Simulation summary

According to vdW-DF2, CdSb [Pbca] has a volume of the unit cell (16 atoms) of 548.8 Å³ and a volume per atom of 34.30 Å³. According to HSE06 hybrid DFT, Ta2Ru5Rh [Amm2] has a volume of the unit cell of 229.3 Å³, a number of formula units Z of 2 and a volume per atom of 14.33 Å³. According to rMS-RPBEl, AuPd2CoSn2 [P3m1] has a volume of the unit cell (Z = 1) of 97.71 Å³. According to HSE06 hybrid DFT, K2CaSn2S4 [C2/m] has a volume of the unit cell of 568.4 Å³ and a number of formula units Z of 2. At the r2SCAN meta-GGA level, Sr2RhIrN2 [Pmmm] shows a volume of the unit cell (6 atoms) of 111.1 Å³. According to r2SCAN meta-GGA, Mg2VReO6 [R3] has a volume of the unit cell (hexagonal axes, Z = 3) of 307.8 Å³. At the PET-OMAD-S (machine-learned potential) level, PtTe [Cmcm] shows a volume of the unit cell (8 atoms) of 173.2 Å³ and a volume per atom of 21.66 Å³. At the DFT (PBEsol) level, L10 NiFe shows a volume of the unit cell of 21.62 Å³ and a number of atoms in the cell of 2. At the r2SCAN meta-GGA level, AgRuF7 [C2/c] shows a volume of the unit cell of 586.8 Å³, a number of atoms in the cell of 36 and a volume per atom of 16.30 Å³. At the r2SCAN meta-GGA level, Hf3Ti2Al3 [P63/mcm] shows a volume of the unit cell (16 atoms) of 298.9 Å³. According to r2SCAN meta-GGA, InN [F-43m] has a volume of the unit cell of 125.0 Å³, a number of atoms in the cell of 8 and a volume per atom of 15.62 Å³. According to DFT (PBEsol), Ta2GeTe [Imm2] has a volume of the unit cell (8 atoms) of 151.6 Å³. At the r2SCANh level, monoclinic ZrO2 [P21/c] shows a volume of the unit cell (12 atoms) of 140.8 Å³. According to SevenNet-l3i5+D3(BJ) (machine-learned potential), Ge2SSe3 [Cm] (remark: doubtful: it relaxed to a cell whose proportions differ from the given one's by over 8%) has a volume of the unit cell of 319.7 Å³, a number of formula units Z of 2 and a volume per atom of 26.64 Å³. At the PET-OMAD-S (machine-learned potential) level, YIn2N3 [Immm] shows a volume of the unit cell of 158.0 Å³ and a number of formula units Z of 2. According to r2SCAN+rVV10, C10H18FNO3 [P21] has a volume of the unit cell (Z = 2) of 540.5 Å³ and a volume per atom of 8.190 Å³. At the SevenNet-0 (machine-learned potential) level, ordered Sn0.5Ge0.25Si0.25O2 [I-4] shows a volume of the unit cell of 251.3 Å³ and a number of atoms in the cell of 24. At the r2SCAN meta-GGA level, Ba3RuO5 [Cmmm] shows a volume of the unit cell (Z = 8) of 1202 Å³. At the PET-OMat-S (machine-learned potential) level, AlBSb2 [P-4m2] shows a volume of the unit cell of 191.7 Å³, a number of formula units Z of 2 and a volume per atom of 23.96 Å³. At the DFT (PBEsol) level, RaInO6I [P312] shows a volume of the unit cell (Z = 1) of 149.9 Å³. At the r2SCAN meta-GGA level, HfReSi [P-62m] shows a volume of the unit cell of 140.9 Å³ and a number of atoms in the cell of 9. At the Stillinger-Weber (force field) level, HgZnS2 [P3m1] shows a volume of the unit cell of 89.26 Å³, a number of formula units Z of 1 and a volume per atom of 22.31 Å³. According to r2SCAN meta-GGA, Ca3Fe4Ru2Si6 [C2/m] has a volume of the unit cell (Z = 2) of 491.4 Å³ and a volume per atom of 16.38 Å³. According to EAM (force field), Ta2MoFe [Fm-3m] has a volume of the unit cell of 247.1 Å³, a number of formula units Z of 4 and a volume per atom of 15.45 Å³. According to PBE+D3(BJ), MgSnO2 [Pm] has a volume of the unit cell of 190.1 Å³ and a number of atoms in the cell of 12. According to rSCAN, Mg2CdZnTe4 [P-4m2] has a volume of the unit cell (8 atoms) of 262.3 Å³ and a volume per atom of 32.78 Å³. At the SG4 level, BaMgAg [P-6m2] shows a volume of the unit cell (3 atoms) of 94.54 Å³. At the vdW-DF-cx level, Hg4MgTe5 [Imm2] shows a volume of the unit cell of 681.7 Å³ and a number of formula units Z of 2. According to DFT (PBEsol), stannite-type Cu2ZnGeS4 has a volume of the unit cell of 291.2 Å³, a number of formula units Z of 2 and a volume per atom of 18.20 Å³. According to DFT (PBEsol), Cu2CrGeSe4 [I-42m] has a volume of the unit cell of 346.3 Å³ and a number of formula units Z of 2. At the r2SCAN-L level, MgSc2Au [Fm-3m] shows a volume of the unit cell of 328.0 Å³ and a number of atoms in the cell of 16. According to PET-OMat-S (machine-learned potential), Ta3Al4 [Immm] has a volume of the unit cell (Z = 2) of 232.7 Å³.